DFT results

According to PET-OMat-S (machine-learned potential), PbMgTa2N4 in I-4m2 has a volume of the conventional unit cell of 193.0 Å³, a number of atoms in the cell of 16 and a volume per atom of 12.06 Å³.
At the PBEsol level, GeSiN2O in P21 shows a unit cell volume (10 atoms) of 128.9 Å³.
At the PBE level, GaAlNP in R3m shows a unit-cell volume (hexagonal axes) of 191.3 Å³, a number of formula units Z of 3 and a volume per atom of 15.95 Å³.
According to PBE+U, Ca2Mg2Fe9O17 in P1 has a volume of the unit cell of 348.0 Å³ and a number of formula units Z of 1.
At the SevenNet-0 (machine-learned potential) level, B2 CoAl in Pm-3m shows a volume of the unit cell of 23.27 Å³ and a number of formula units Z of 1.
According to r2SCAN, Hf3Ru3GeSi2 in P-62m has a cell volume V (9 atoms) of 142.2 Å³ and a volume per atom of 15.80 Å³.
At the LDA level, Ag3SeF2 in Immm shows a conventional cell volume of 188.7 Å³ and a number of atoms in the cell of 12.
At the PBEsol level, Sc2HfN3 in P-3m1 shows a cell volume V of 67.26 Å³ and a number of formula units Z of 1.
At the r2SCAN level, FePd9Te2 in P4/mmm shows a volume of the unit cell (12 atoms) of 191.5 Å³ and a volume per atom of 15.96 Å³.
At the vdW-DF-cx level, ZnTe in F-43m shows a conventional cell volume of 233.7 Å³ and a number of atoms in the cell of 8.
According to HSE06, RuTaCN in Amm2 has a unit cell volume (16 atoms) of 166.2 Å³ and a volume per atom of 10.39 Å³.
At the r2SCAN+rVV10 level, C10H7N3 in P-1 shows a cell volume (Z = 2) of 389.2 Å³ and a volume per atom of 9.730 Å³.
At the MACE-MPA-0 (machine-learned potential) level, Cd2CuO3 in Immm shows a volume of the unit cell of 151.6 Å³ and a number of formula units Z of 2.
At the r2SCAN+rVV10 level, AlNbMoO7 in P-3m1 shows a unit cell volume (20 atoms) of 270.2 Å³.
At the r2SCAN level, TiTaSi in Fmmm shows a cell volume V of 377.5 Å³ and a number of formula units Z of 8.
At the MACE-MPA-0 (machine-learned potential) level, Fe8Rh3Mn2Ni3 in Amm2 shows a unit cell volume (Z = 2) of 391.6 Å³.